| Crystal | lab value | Theory | Remark | Result |
|---|---|---|---|---|
| SrHf0.25Ge0.75O3/AgNb0.75Sb0.25O3 on SrHf0.25Ge0.75O3(001) | - | a dielectric-dependent hybrid + SOC | this method failed a lab check: barrier for electrons | conduction band lineup (second layer measured from the first layer) -1.487 eV |
| SrTiO3/LaAl0.5Ga0.5O3 on SrTiO3(001) | - | a dielectric-dependent hybrid + SOC | this method failed a lab check: barrier for electrons | conduction band lineup (second layer measured from the first layer) 1.933 eV |
| Zn0.1875Cd0.8125Se/Zn0.375Mg0.625Se0.875Te0.125 on Zn0.375Cd0.625Se(001) | - | HSE06 + SOC | - | conduction band lineup (second layer measured from the first layer) 0.928 eV; valence band lineup (first layer measured from the second layer) 0.133 eV; theoretical E$_{g}$(first layer) 1.47 eV; theoretical E$_{g}$(second layer) 2.54 eV |
| In$_{0.6875}$Al$_{0.3125}$As/In$_{0.75}$Ga$_{0.25}$P heterojunction, pseudomorphic on InP(001) | - | HSE06 + SOC | - | conduction band lineup (second layer measured from the first layer) 0.082 eV; valence band lineup (first layer measured from the second layer) 0.253 eV; theoretical E$_{g}$(first layer) 1.003 eV; theoretical E$_{g}$(second layer) 1.337 eV |
| CdS/GaSb heterojunction, pseudomorphic on CdS$_{0.8125}$Te$_{0.1875}$(110) | - | HSE06 + SOC | this method failed a lab check: barrier for electrons | conduction band lineup (second layer measured from the first layer) 0.738 eV |
| InAs/In$_{0.125}$Ga$_{0.875}$As$_{0.125}$Sb$_{0.875}$ heterojunction, pseudomorphic on GaAs$_{0.0625}$Sb$_{0.9375}$(001) | - | HSE06 + SOC | - | conduction band lineup (second layer measured from the first layer) 0.698 eV; valence band lineup (first layer measured from the second layer) -0.576 eV; theoretical E$_{g}$(first layer) 0.303 eV; theoretical E$_{g}$(second layer) 0.425 eV |
| Ba$_{0.5}$Sr$_{0.5}$ZrO$_{3}$/PbHf$_{0.25}$Sn$_{0.75}$O$_{3}$ heterojunction, pseudomorphic on BaSnO$_{3}$(001) | - | a dielectric-dependent hybrid + SOC | this method failed a lab check: barrier for electrons | conduction band lineup (second layer measured from the first layer) -1.258 eV |
| β-Al$_{0.75}$Ga$_{1.25}$O$_{3}$/β-Ga$_{2}$O$_{3}$ heterojunction, pseudomorphic on β-Al$_{0.75}$In$_{0.25}$GaO$_{3}$(010) | - | a dielectric-dependent hybrid + SOC | - | conduction band lineup (second layer measured from the first layer) -0.753 eV; theoretical E$_{g}$(first layer) 5.786 eV; theoretical E$_{g}$(second layer) 5.050 eV |
| Si0.875Sn0.125/Si on Si(001) | - | HSE06 + SOC | - | conduction band lineup (second layer measured from the first layer) 0.0326 eV; valence band lineup (first layer measured from the second layer) 0.490 eV; theoretical E$_{g}$(first layer) 0.600 eV; theoretical E$_{g}$(second layer) 1.12 eV |
| Ge/AlAs on GaAs(110) | the interface of Ge with AlAs: conduction band offset 0.67 eV (in size, average, amorphous or crystalline Ge on AlAs and AlAs on Ge(100), photoemission) | HSE06 + SOC | this method failed a lab check: barrier for electrons | conduction band lineup (second layer measured from the first layer) -0.001 eV |
| In$_{0.8125}$Al$_{0.1875}$Sb/In$_{0.6875}$Al$_{0.3125}$Sb heterojunction, pseudomorphic on InAs$_{0.0625}$Sb$_{0.9375}$(001) | - | HSE06 + SOC | - | conduction band lineup (second layer measured from the first layer) 0.118 eV; valence band lineup (first layer measured from the second layer) 0.018 eV; theoretical E$_{g}$(first layer) 0.361 eV; theoretical E$_{g}$(second layer) 0.497 eV |
| BaSnO$_{3}$/KNb$_{0.25}$Sb$_{0.75}$O$_{3}$ heterojunction, pseudomorphic on SrHfO$_{3}$(001) | - | a dielectric-dependent hybrid + SOC | this method failed a lab check: barrier for electrons | conduction band lineup (second layer measured from the first layer) -0.479 eV |
| In$_{0.1875}$Al$_{0.8125}$As/In$_{0.5}$Ga$_{0.5}$As$_{0.5625}$P$_{0.4375}$ heterojunction, pseudomorphic on InP(001) | - | HSE06 + SOC | - | conduction band lineup (second layer measured from the first layer) -0.543 eV; valence band lineup (first layer measured from the second layer) -0.227 eV; theoretical E$_{g}$(first layer) 1.753 eV; theoretical E$_{g}$(second layer) 0.983 eV |
| β-In$_{0.5}$Ga$_{1.5}$O$_{3}$/β-Al$_{0.25}$In$_{0.5}$Ga$_{1.25}$O$_{3}$ heterojunction, pseudomorphic on β-In$_{0.5}$Ga$_{1.5}$O$_{3}$(−201) | - | a dielectric-dependent hybrid + SOC | - | conduction band lineup (second layer measured from the first layer) 0.143 eV; theoretical E$_{g}$(first layer) 4.421 eV; theoretical E$_{g}$(second layer) 4.506 eV |
| Al0.875Ga0.125N/In0.0625Al0.9375N on AlN(0001) | - | HSE06 + SOC | - | conduction band lineup (second layer measured from the first layer) -0.218 eV; theoretical E$_{g}$(first layer) 5.327 eV; theoretical E$_{g}$(second layer) 4.974 eV |
| ZnSe/ZnSe0.875Te0.125 on Zn0.9375Cd0.0625Se(001) | - | HSE06 + SOC | - | conduction band lineup (second layer measured from the first layer) 0.0247 eV; valence band lineup (first layer measured from the second layer) -0.240 eV; theoretical E$_{g}$(first layer) 2.29 eV; theoretical E$_{g}$(second layer) 2.07 eV |
| InAs$_{0.875}$Sb$_{0.125}$/In$_{0.6875}$Al$_{0.3125}$As heterojunction, pseudomorphic on GaSb(001) | - | HSE06 + SOC | - | conduction band lineup (second layer measured from the first layer) 0.377 eV; valence band lineup (first layer measured from the second layer) 0.192 eV; theoretical E$_{g}$(first layer) 0.135 eV; theoretical E$_{g}$(second layer) 0.704 eV |
| BiGa$_{0.75}$Sc$_{0.25}$O$_{3}$/KNb$_{0.5}$Sb$_{0.5}$O$_{3}$ heterojunction, pseudomorphic on SrTiO$_{3}$(001) | - | a dielectric-dependent hybrid + SOC | this method failed a lab check: barrier for electrons | conduction band lineup (second layer measured from the first layer) 0.437 eV |
| AlAs0.875Sb0.125/GaAs0.625Sb0.375 on AlP0.625Sb0.375(001) | - | HSE06 + SOC | - | conduction band lineup (second layer measured from the first layer) -0.0944 eV; valence band lineup (first layer measured from the second layer) -0.828 eV; theoretical E$_{g}$(first layer) 1.74 eV; theoretical E$_{g}$(second layer) 0.819 eV |
| GaP/Al0.3125Ga0.6875P on GaP(110) | - | HSE06 + SOC | - | conduction band lineup (second layer measured from the first layer) -0.185 eV; valence band lineup (first layer measured from the second layer) 0.178 eV; theoretical E$_{g}$(first layer) 2.218 eV; theoretical E$_{g}$(second layer) 2.211 eV |
| MgS/Zn$_{0.625}$Cd$_{0.375}$S$_{0.625}$Se$_{0.375}$ heterojunction, pseudomorphic on GaAs(001) | - | HSE06 + SOC | - | conduction band lineup (second layer measured from the first layer) -0.952 eV; valence band lineup (first layer measured from the second layer) -1.269 eV; theoretical E$_{g}$(first layer) 4.534 eV; theoretical E$_{g}$(second layer) 2.313 eV |
| InSb/In0.875Al0.125Sb on InSb(001) | - | HSE06 + SOC | - | conduction band lineup (second layer measured from the first layer) 0.132 eV; valence band lineup (first layer measured from the second layer) 0.025 eV; theoretical E$_{g}$(first layer) 0.077 eV; theoretical E$_{g}$(second layer) 0.234 eV |
| GaAs$_{0.0625}$Sb$_{0.9375}$/Al$_{0.1875}$Ga$_{0.8125}$As$_{0.25}$Sb$_{0.75}$ heterojunction, pseudomorphic on GaAs$_{0.125}$Sb$_{0.875}$(001) | - | HSE06 + SOC | - | conduction band lineup (second layer measured from the first layer) -0.072 eV; valence band lineup (first layer measured from the second layer) 0.170 eV; theoretical E$_{g}$(first layer) 0.583 eV; theoretical E$_{g}$(second layer) 0.680 eV |
| Si$_{0.84375}$Ge$_{0.15625}$/Si$_{0.15625}$Ge$_{0.84375}$ heterojunction, pseudomorphic on Si$_{0.75}$Ge$_{0.25}$(001) | - | HSE06 + SOC | - | conduction band lineup (second layer measured from the first layer) 0.343 eV; valence band lineup (first layer measured from the second layer) -0.679 eV; theoretical E$_{g}$(first layer) 1.009 eV; theoretical E$_{g}$(second layer) 0.673 eV |